{"compound": "MgS(100)/GdGaO3(100)", "method": "r2SCAN+rVV10 with HSE06 band edges", "remark": "4f levels left out", "band offset VBM(film) − VBM(substrate) [eV]": 2.04, "band offset CBM(film) − CBM(substrate) [eV]": 0.0463}
{"compound": "Ca3SiO(110)/WSe2(0001)", "method": "r2SCAN+rVV10 with HSE06 band edges", "band offset VBM(film) − VBM(substrate) [eV]": 1.29, "band offset CBM(film) − CBM(substrate) [eV]": 0.430}
{"compound": "Pmc21 InGaN2(100) [wurtzite (11-20)] on Fddd Ag2SeO4(001)", "method": "r2SCAN+rVV10 with HSE06 band edges", "band offset VBM(film) − VBM(substrate) [eV]": 0.279, "band offset CBM(film) − CBM(substrate) [eV]": -0.162}
{"compound": "Ga2AsP(112) [zincblende (110)]/Dy2O3(110)", "method": "r2SCAN+rVV10 with HSE06 band edges", "remark": "4f levels left out", "band offset VBM(film) − VBM(substrate) [eV]": 3.44, "band offset CBM(film) − CBM(substrate) [eV]": -0.30}